First-principles data

Fe2O3 in Imma by HSE06 => cell volume (80 atoms) 873.6 Å³, volume per atom 10.92 Å³
cubic tungsten monocarbide by PBEsol => cell volume 82.31 Å³, number of atoms in the cell 8
Zn4SSe2Te in R3m by PBEsol+D3(BJ) => cell volume (hexagonal axes, 24 atoms) 546.3 Å³
tetragonal CeAuN in P4/nmm by r2SCAN => cell volume (6 atoms) 113.8 Å³
rammelsbergite (nickel diarsenide) in Pnnm by PBEsol => cell volume 95.93 Å³, number of atoms in the cell 6
tetragonal CuIn2PS2 in I-4m2 by HSE06 => cell volume 275.0 Å³, number of atoms in the cell 12
ZrTi2VSi4 in Pmm2 by PBEsol => cell volume 120.2 Å³, number of formula units Z 1
monoclinic NaAg2SbS3 in Cc by r²SCAN+rVV10 => cell volume 628.6 Å³, number of formula units Z 4